DFT results

r2SCAN+rVV10 run on Ag3TcBr6Cl2 (C2/m, No. 12) finished: Tc-site V_zz = -0.17 ×10²¹ V/m², electric field gradient asymmetry η at the technetium nucleus = 0.28, size of the Tc NMR quadrupolar coupling C_Q = 0.519 MHz, position of the highest-frequency peak in the technetium NQR spectrum = 0.086 MHz, Cl-site V_zz = -14.3 ×10²¹ V/m², electric field gradient asymmetry η at the chlorine nucleus = 0.66
DFT (r2SCAN) run on LaPt2Zn4 (P4_2/mnm, No. 136) finished: La-site V_zz = -8.60 ×10²¹ V/m², size of the La NMR quadrupolar coupling C_Q = 42.8 MHz, position of the highest-frequency peak in the lanthanum NQR spectrum = 9.17 MHz, Zn-site V_zz = 6.45 ×10²¹ V/m², electric field gradient asymmetry η at the zinc nucleus = 0.29